Simulation summary

Q: What does DFT-r2SCAN give for InSn5 (space group P-1)?
A: The mean Bader charge (In) is 0.13 e and the mean Bader charge (Sn) is -0.03 e.

Task: estimate the DFT-r2SCAN result for Y2NiPt4Al3 (space group P-4m2, tetragonal).
Answer: mean Bader charge (Y) 1.82 e, mean Bader charge (Ni) -0.10 e, mean Bader charge (Pt) -2.30 e and mean Bader charge (Al) 1.89 e

Task: estimate the DFT-r2SCAN result for La23Mg4Rh7 (space group P63mc, hexagonal).
Answer: mean Bader charge (La) 0.71 e, mean Bader charge (Mg) -0.66 e and mean Bader charge (Rh) -1.95 e

Task: estimate the DFT-r2SCAN result for V7Ge (space group I4/mmm, tetragonal).
Answer: mean Bader charge (V) 0.19 e and mean Bader charge (Ge) -1.33 e

Q: What does DFT-r2SCAN give for Ba2Ag4ZnIn3 (space group P-4m2)?
A: The mean Bader charge (Ba) is 1.29 e, the mean Bader charge (Ag) is -0.63 e, the mean Bader charge (Zn) is -0.01 e and the mean Bader charge (In) is -0.01 e.

Q: What does r2SCAN+U give for V3W(PO4)6 (space group P1, triclinic)?
A: The mean Bader charge (V) is 2.38 e, the mean Bader charge (W) is 3.35 e, the mean Bader charge (P) is 3.91 e and the mean Bader charge (O) is -1.41 e.

Task: estimate the r2SCAN+rVV10 result for C18H14FNO3S (space group P-1, triclinic).
Answer: mean Bader charge (C) 0.08 e, mean Bader charge (H) 0.11 e, mean Bader charge (O) -1.32 e, mean Bader charge (N) -1.42 e, mean Bader charge (S) 3.20 e and mean Bader charge (F) -0.69 e

Q: What does DFT-r2SCAN give for TiW5Cr6 (space group Immm, orthorhombic)?
A: The mean Bader charge (Ti) is 1.23 e, the mean Bader charge (W) is -0.39 e and the mean Bader charge (Cr) is 0.12 e.

Task: estimate the DFT-r2SCAN result for LaGaO2S (space group P4mm, tetragonal).
Answer: mean Bader charge (La) 2.06 e, mean Bader charge (Ga) 1.82 e, mean Bader charge (O) -1.33 e and mean Bader charge (S) -1.21 e

Task: estimate the DFT-r2SCAN result for SrCuGa2Si (space group Imm2, orthorhombic).
Answer: mean Bader charge (Sr) 1.34 e, mean Bader charge (Cu) -0.26 e, mean Bader charge (Ga) -0.20 e and mean Bader charge (Si) -0.68 e

Q: What does DFT-r2SCAN give for La2Ge (space group Pnma, orthorhombic)?
A: The mean Bader charge (La) is 0.95 e and the mean Bader charge (Ge) is -1.90 e.

Q: What does DFT-r2SCAN give for Ba2Pt4Sn3As (space group P-4m2, tetragonal)?
A: The mean Bader charge (Ba) is 1.32 e, the mean Bader charge (Pt) is -1.04 e, the mean Bader charge (Sn) is 0.56 e and the mean Bader charge (As) is -0.15 e.

Q: What does DFT-r2SCAN give for Li2Si2O5 (space group Pbcn, orthorhombic)?
A: The mean Bader charge (Li) is 0.90 e, the mean Bader charge (Si) is 3.34 e and the mean Bader charge (O) is -1.69 e.

Task: estimate the DFT-r2SCAN result for TiPtCuAu (space group I-4m2, tetragonal).
Answer: mean Bader charge (Ti) 1.59 e, mean Bader charge (Pt) -0.94 e, mean Bader charge (Cu) 0.09 e and mean Bader charge (Au) -0.74 e

Task: estimate the DFT-r2SCAN result for WFe2Pt9 (space group P4/mmm, tetragonal).
Answer: mean Bader charge (W) 1.44 e, mean Bader charge (Fe) 1.01 e and mean Bader charge (Pt) -0.38 e

Task: estimate the DFT-r2SCAN result for Cr2Ni13 (space group P-1, triclinic).
Answer: mean Bader charge (Cr) 0.84 e and mean Bader charge (Ni) -0.13 e